Computed values

When C32H28Co3N6O10 in P-1 is calculated with r²SCAN+rVV10, the energy above the ground-state hull is 164 meV per atom, the crystal binding energy relative to isolated atoms is 5.18 eV/atom and the crystal density is 1.80 g/cm3. We ran r²SCAN+rVV10 on ThTe2I2 in C2/m and found that its energy above the ground-state hull is 0.0 meV per atom, its crystal binding energy relative to isolated atoms is 4.02 eV/atom, its crystal density is 6.14 g/cm3 and its ΔE_f with SOC is -1.156 eV/atom.